DFT results

Compound; Symmetry; Functional; Result
orthorhombic BiSeBr (bismuth selenobromide); Pnma, orthorhombic; r²SCAN+rVV10; "unit cell volume (12 atoms) 358.8 Å³; volume per atom 29.90 Å³"
orthorhombic B₃GeNb₂; Cmcm, orthorhombic; r²SCAN; "unit cell volume 261.6 Å³; number of atoms in the cell 24; volume per atom 10.90 Å³"
cubic boron antimonide; -; MACE-MPA-0 (machine-learned potential); "unit cell volume 149.0 Å³; number of atoms in the cell 8; volume per atom 18.62 Å³"
cubic CsCrI₃ (cesium chromium triiodide); Pm3̄m, cubic; r²SCAN+rVV10; "unit cell volume 185.6 Å³; number of formula units Z 1; volume per atom 37.11 Å³"
rhombohedral Ag₃SbTe₃; R3̄, rhombohedral; r²SCAN+rVV10; "unit cell volume (hexagonal axes) 1140 Å³; number of formula units Z 6; volume per atom 27.15 Å³"
orthorhombic Co₃Ni₂Pt₃; Fmmm, orthorhombic; PBEsol; unit cell volume (Z = 4) 396.2 Å³
HoMnGa3; P4/mmm; PBE; "unit cell volume (15 atoms) 266.2 Å³; volume per atom 17.75 Å³"
RuPdAl2; Fm-3m; r²SCAN; unit cell volume (16 atoms) 216.5 Å³
MgMn5Se6; C2/m; r²SCAN; "unit cell volume 481.4 Å³; number of atoms in the cell 24"
triclinic AlGaIn₄P₄Sb₂; P1, triclinic; r²SCAN; "unit cell volume 318.5 Å³; number of formula units Z 1"
tetragonal MgNbPt₂; P4/mmm, tetragonal; LDA; "unit cell volume 61.28 Å³; number of formula units Z 1"
monoclinic Mg₂N₄PaSc; P2/m, monoclinic; r²SCAN; unit cell volume (8 atoms) 98.64 Å³
trigonal S₂Se₂TaW; P3m1, trigonal; r²SCAN+rVV10; "unit cell volume 120.7 Å³; number of formula units Z 1"
trigonal As₂Ga₃P; P3m1, trigonal; SevenNet-0 (machine-learned potential); "unit cell volume 136.3 Å³; number of formula units Z 1"
tetragonal BaCd₂Sn₂; I4/mmm, tetragonal; r²SCAN; unit cell volume (10 atoms) 294.7 Å³
Mg2Pd3Sn; P-3m1; PET-MAD-S 1.6 (machine-learned potential); "unit cell volume 98.43 Å³; number of atoms in the cell 6; volume per atom 16.41 Å³"